DFT (PBEsol) predicts that CsCuCoS₂ [I4̄m2] (remark: other calculations of this phase find no net moment) has a net magnetic moment of 2.63 μB per formula unit. DFT (PBE) predicts that B20 MnSi has a net magnetic moment of 0.98 μB per formula unit. r2SCAN meta-GGA gives Mg2Cd3TeS4 [P1] a net magnetic moment of 0.00 μB per formula unit. r2SCAN meta-GGA predicts that KTaO₂ [R3m] has a net magnetic moment of 0.00 μB per formula unit. r2SCAN meta-GGA gives double perovskite Ca₂FeMoO₆ a net magnetic moment of 4.0 μB per formula unit. r2SCAN+rVV10 predicts that tetragonal double perovskite Sr₂GaSbO₆ has a net magnetic moment of 0.00 μB per formula unit. r2SCAN meta-GGA predicts that MnCoNi₂ [P4/mmm] has a net magnetic moment of 6.9 μB per formula unit. r2SCAN meta-GGA gives Pt₂RhSi [Cmcm] a net magnetic moment of 0.00 μB per formula unit. r2SCAN meta-GGA predicts that tetragonal YTaO₄ [I4₁/a] has a net magnetic moment of 0.00 μB per formula unit. r2SCAN+U predicts that Bi₂CoFeO₆ [Cm] has a net magnetic moment of 0.00 μB per formula unit. r2SCAN meta-GGA gives rock-salt YS [Fm-3m] a net magnetic moment of 0.00 μB per formula unit. r2SCAN+rVV10 predicts that Cd₄TeSeS₂ [I4̄2m] has a net magnetic moment of 0.00 μB per formula unit. HSE06+D3 predicts that WTeSe [Pnma] has a net magnetic moment of 0.00 μB per formula unit. PBE+D3 predicts that beta-Nb₃Br₈ has a net magnetic moment of 0.00 μB per formula unit. r2SCAN+U gives NiInO₃ [Cmcm] a net magnetic moment of 0.00 μB per formula unit. DFT-LDA predicts that CdCuGeO₄ [Pmc2₁] (remark: another spin order may be lower) has a net magnetic moment of 0.97 μB per formula unit.